Calculated properties

Calculations on orthorhombic Ca3NAs with PBEsol yield a volume of the unit cell (20 atoms) of 419.5 Å³ and a volume per atom of 20.98 Å³.
With MACE-MPA-0+D3(BJ) (machine-learned potential), we obtain for Zr3HfO8 (Immm, no. 71) a volume of the unit cell of 312.0 Å³ and a number of formula units Z of 2.
With PET-OMAD-S (machine-learned potential), we obtain for AuMo (Cmme, no. 67) a volume of the unit cell (Z = 4) of 128.8 Å³.
With SCAN, we obtain for simple cubic Ge a volume of the unit cell of 19.11 Å³ and a number of atoms in the cell of 1.